Ca7HfN6 (Ibam)
functional: r2SCAN
electron effective mass along the a axis: 0.41 m_0
electron effective mass along c: 0.42 m_0
me* along b: 0.47 m_0

KBrCl2 (R-3m), cell parameters taken from RbBrCl2
functional: HISS
remark: without LO-TO splitting
maximum zone-center phonon frequency (no LO-TO splitting): 289 cm⁻¹